Computed values

When MnPtNiGa intermetallic (F4̄3m, cubic) is calculated with PBEsol, the average volume per atom is 13.2 A^3/atom. When a PbHf₀.₂₅Ti₀.₇₅O₃/KTaO₃ heterostructure on a (001) PbHf₀.₂₅Ti₀.₇₅O₃ substrate is calculated with a dielectric-dependent hybrid+SOC (remark: this method failed a lab check: barrier for electrons), the conduction band discontinuity ΔE_c (positive if higher in KTaO₃) is 0.215 eV. We ran r2SCAN on La(SeO3)2 (P21/c) and found that its principal component of the electric field gradient at the lanthanum site is 9.99 ×10²¹ V/m², its asymmetry parameter of the electric field gradient at La is 0.85, its magnitude of the La quadrupole coupling constant is 49.8 MHz and its frequency of the uppermost La NQR line is 9.84 MHz. We ran r2SCAN on Na₂SrLaF₈ (sodium strontium lanthanum fluoride) (I4̄m2, tetragonal) and found that its n(La 5d) per atom summed over filled states is 0.9, its barycentre of the filled part of the La 5d band referenced to the Fermi energy is -1.77 eV, its n(La 4f) per atom summed over filled states is 0.2, its barycentre of the filled part of the La 4f band referenced to the Fermi energy is -0.92 eV, its n(F 2p) per atom summed over filled states is 5.6 and its barycentre of the filled part of the F 2p band referenced to the Fermi energy is -1.03 eV. When Rb₃UCl₇ (rubidium uranium chloride) (Cm, monoclinic) is calculated with r²SCAN+U shifted to the HSE06 gap, the n_∞ is 1.62, the ion-clamped dielectric constant is 2.64, the n(589 nm) is 1.65, the double refraction at long wavelengths is 0.022, the birefringence Δn at 589 nm is 0.027 and the Abbe number V_d is 33. When BaSr₂Ca₁₀ intermetallic (Fmmm, orthorhombic) is calculated with r2SCAN, the elastic stiffness C44 is 9.5 GPa, the elastic stiffness C55 is 6.3 GPa and the elastic stiffness C66 is 6.4 GPa. When AgAuIn4 (P4/mmm) is calculated with PET-OMat-S (machine-learned potential), the softest optical mode frequency at q = 0 (negative if unstable) is 51.41 cm-1. We ran r2SCAN on PbSnCa₂AsP (P4mm, tetragonal) (+3% (001) biaxial strain) and found that its average volume per atom is 28.6 A^3/atom. We ran r2SCAN on CaZnGe₂ (calcium zinc germanide) (R3̄m, rhombohedral) and found that its D(E) averaged from about 0.2 eV below to about 0.2 eV above E_F is 0.463 states/eV per atom, its orientationally averaged unscreened plasma frequency is 5.531 eV, its bare in-plane plasma frequency ω_p,ab is 6.364 eV, its c-axis unscreened plasma energy is 3.287 eV, its direction-averaged ρλ is 12.73 10⁻¹⁶ Ω m² and its ρ_0λ within the basal plane is 9.854 10⁻¹⁶ Ω m². We ran r2SCAN on SrCaCu2Ga2 (P-3m1) and found that its T_vis of a 10 nm film is 50 %, its spectral width of the hyperbolic regime is 0.00 eV and its average interband ε₂ between 800 and 2500 nm is 27. We ran r2SCAN on YRh4Ga6 (P-6m2) and found that its ħω_p (intraband, unscreened) is 4.36 eV, its minimum unscreened plasma energy over polarizations is 3.06 eV, its energy of the lowest-lying plasmon is 14.90 eV, its negative of the ratio of the real to the imaginary part of the permittivity at 633 nm is 0.29, its solar energy absorption of an opaque layer is 35 % and its T_vis of a 10 nm film is 26 %. When a neutral antimony vacancy defect (Vac_{Sb}) (site 2 of 2) in La₈Sb₅Te (I4̄, tetragonal) (periodic cell with 28 atoms) is calculated with r2SCAN, the D(E) averaged from about 0.4 eV below to about 0.4 eV above E_F is 0.992 states/eV per atom. When V₂CuGa intermetallic (Pmmm, orthorhombic) is calculated with r2SCAN, the ρ × λ (worst axis) is 22.7 ×10⁻¹⁶ Ω m². We ran HSE06+SOC on In0.4375Al0.5625As0.0625P0.9375/GaAs on GaAs(110) and found that its valence band discontinuity ΔE_v (positive if higher in In₀.₄₃₇₅Al₀.₅₆₂₅As₀.₀₆₂₅P₀.₉₃₇₅) is -0.742 eV, its theoretical E_g(In₀.₄₃₇₅Al₀.₅₆₂₅As₀.₀₆₂₅P₀.₉₃₇₅) is 2.144 eV and its theoretical E_g(GaAs) is 1.304 eV. We ran r2SCAN on manganese selenogallate (MnGa₂Se₄) (I4̄2m, tetragonal) and found that its NN Ga–Se separation is 2.43 Å and its NN Mn–Se separation is 2.53 Å. When PtTi₃Te₆ (platinum titanium telluride) (R3̄, rhombohedral) is calculated with r2SCAN, the ρ × λ (worst axis) is 37.1 ×10⁻¹⁶ Ω m².